Computed values

WB$_2$(0001) (P6$_3$/mmc) on top of InGaN$_2$(100) (Pmc2$_1$) [wurtzite (11-20)] by r2SCAN+rVV10 → shortest nearest-neighbor distance across the interface 1.99 angstrom, interfacial dipole 1.14 eV
W(111) (Pm$\bar{3}$n) on top of GaS(0001) (P6$_3$/mmc) by r2SCAN+rVV10 → shortest nearest-neighbor distance across the interface 2.43 angstrom, interfacial dipole 0.03 eV